InMg2Rh3 [P4/mmm, No. 123] by PBEsol → volume of the conventional unit cell (Z = 1) 91.04 Å³, volume per atom 15.17 Å³
In2IrMg4Pd [P-6m2, No. 187] by HSE06 → volume of the conventional unit cell 156.5 Å³, number of formula units Z 1, volume per atom 19.57 Å³
CoMg2Sc2 [I4/mmm, No. 139] by r2SCAN → volume of the conventional unit cell (Z = 2) 201.9 Å³
Si3C2Ge [C2221] by PET-OMat-S (machine-learned potential) → volume of the conventional unit cell (24 atoms) 324.2 Å³
Al2As7Ga2In3 [I-4m2, No. 119] by LDA → volume of the conventional unit cell 684.8 Å³, number of formula units Z 2
F5MoTl2 [Pnma, No. 62] by r2SCAN+U → volume of the conventional unit cell 565.1 Å³, number of formula units Z 4
KSrTa2O6 [P4/mmm] by PBEsol → volume of the conventional unit cell 128.1 Å³, number of atoms in the cell 10, volume per atom 12.81 Å³
GePtTh [P63mc, No. 186] by r2SCAN → volume of the conventional unit cell (Z = 2) 131.1 Å³
Ag5Ni4 [I4/mmm, No. 139] by SevenNet-l3i5 (machine-learned potential) → volume of the conventional unit cell (Z = 2) 271.6 Å³, volume per atom 15.09 Å³
AgY3Zn2 [P4/mmm, No. 123] by LDA → volume of the conventional unit cell 127.3 Å³, number of atoms in the cell 6, volume per atom 21.22 Å³
Hf3OPb [Cmcm, No. 63] by r2SCAN → volume of the conventional unit cell 361.0 Å³, number of formula units Z 4
V2H [C2/m] by PET-OMAD-S (machine-learned potential) → volume of the conventional unit cell (6 atoms) 55.76 Å³